Computed values

Within MACE-MPA-0 (machine-learned potential), ordered Al₀.₅In₀.₅N [No. 156] is found to have a conventional cell volume of 52.61 Å³ and a number of atoms in the cell of 4.
CoCeF₆ [No. 148] was studied in r2SCAN+U, where its unit-cell volume (hexagonal axes) equals 379.9 Å³ and its number of atoms in the cell equals 24.